Computed values

Q: What does r2SCAN+rVV10 give for HgNO2 (P21/c)?
A: The atomic volume is 16.1 Å³/atom.

Task: estimate the r2SCAN with HSE06 band edges result for Li substituting for Sr in Sc2Sr3O6 (I4/mmm) (on the 4e position, fractional coordinates 0, 0, 0.18) (remark: further charges may be stable).
Answer: luminescence band width at 300 K for capture of an electron by the defect with charge 0 0.61 eV

Task: estimate the HSE result for GaCu2Te3 (Cc).
Answer: calculated SOC-corrected band gap 0.00 eV

Q: What does r²SCAN give for a Fe7Ta6(10-11) slab (R-3m) (terminated by a half layer of Ta over 2 Fe)?
A: The work function Φ is 4.18 eV.